Calculated properties

Na2AgPtO4 (space group P2/m) was studied in r²SCAN, where its cell volume equals 97.28 Å³ and its number of atoms in the cell equals 8.
Within r²SCAN, In4GaP5 (space group Imm2) is found to have a cell volume of 491.0 Å³ and a number of formula units Z of 2.
Within r²SCAN, Nb5CrRu10B4 (space group P4/m) is found to have a cell volume of 260.2 Å³ and a number of atoms in the cell of 20.
Within r²SCAN, Y4SSe5 (space group C2/m) is found to have a cell volume (20 atoms) of 565.8 Å³.
Nb4Au3 (space group P6/mmm) was studied in r²SCAN, where its cell volume (Z = 1) equals 124.9 Å³.
Within r²SCAN, Pt6AlIn (space group I4/mmm) is found to have a cell volume of 247.4 Å³ and a number of formula units Z of 2.
Within GGA-PBEsol, PtInSi4P3 (space group P1) is found to have a cell volume of 164.6 Å³ and a number of formula units Z of 1.
Within r²SCAN, V2W10N13 (space group I4/mmm) is found to have a cell volume (Z = 2) of 549.0 Å³.
ZrTeO5 (space group C2/c) was studied in r²SCAN, where its cell volume (28 atoms) equals 354.2 Å³.
La2Ni2Sn (space group Immm) was studied in r²SCAN, where its cell volume (10 atoms) equals 222.6 Å³.
Within PET-MAD-S 1.6+D3(BJ) (machine-learned potential), rock-salt ZnS (space group Fm-3m) is found to have a cell volume of 127.3 Å³, a number of formula units Z of 4 and a volume per atom of 15.91 Å³.
Ba2GaO3 (space group P2_1) was studied in r²SCAN, where its cell volume equals 480.7 Å³ and its number of atoms in the cell equals 24.
Within TPSS, rock-salt YP (space group Fm-3m) is found to have a cell volume of 182.4 Å³ and a number of atoms in the cell of 8.
AuNi2 (space group I4/mmm) was studied in r²SCAN, where its cell volume equals 77.58 Å³, its number of formula units Z equals 2 and its volume per atom equals 12.93 Å³.
CaAu2Bi (space group Amm2) was studied in r²SCAN, where its cell volume (8 atoms) equals 195.7 Å³.
Within LDA, Ca2ScSe3 (space group C2/m) is found to have a cell volume (12 atoms) of 267.7 Å³.